* rhombohedral Ba₂SrRe₂O₈ [R3̄m]: DFT-HSE06 (remark: not the ground state) formation energy per atom -2.1 eV atom⁻¹
* orthorhombic SiTe (silicon monotelluride) [Cmc2₁]: r2SCAN+rVV10 and r2SCAN strongest IR peak position 306 1/cm, integrated IR intensity (strongest peak) 186 km/mol, total IR intensity 253 km/mol, highest polar LO phonon frequency 510 1/cm
* orthorhombic WIr₂Al₈ [Immm]: DFT-r2SCAN W-site Vzz -12.0 ×10²¹ V/m²
* triclinic Cd₄Sn₅GeO₁₆ [P1̄]: DFT-r2SCAN calculated largest energy gap near the Fermi level 1.534 eV, calculated ε(lowest unoccupied) − ε(highest occupied) 1.534 eV